Simulation summary

ScZrCS (space group P63mc) by DFT (r2SCAN) -> lightness in the CIE L*a*b* color space 69, a* -4, b* (CIELAB color) -7, chroma C* 8